CuAu-type copper indium ditelluride was studied in a fit to the RPA's screening (on r2SCAN's bands), where its screening wavenumber equals 1.16 Å⁻¹. Within DFT-PBEsol, half-Heusler YNiSb (uniaxial strain ε = +3% along [001]) (remark: without LO-TO splitting) is found to have a highest-frequency Γ mode without LO–TO splitting of 201 cm^-1.